Compound  Space group  Theory  Result
Ba-Sr-Pd-Tl compound BaSrPd2Tl4  #38  DFT-r2SCAN  bare Drude plasma energy 4.01 eV; lowest of the three principal unscreened plasma energies 3.78 eV; first (lowest) plasmon energy 10.26 eV; LSPR quality factor −ε′/ε″ (λ = 633 nm) 0.09; solar absorptance αs (opaque) 39 %; daylight transmittance of a 10 nm film 27 %
Sc3PtZn3Si2  P-62m  DFT-r2SCAN  bare Drude plasma energy 2.96 eV; lowest of the three principal unscreened plasma energies 2.79 eV; first (lowest) plasmon energy 15.19 eV; solar absorptance αs (opaque) 48 %; daylight transmittance of a 10 nm film 24 %; width of the energy range where the principal components of Re ε differ in sign 0.00 eV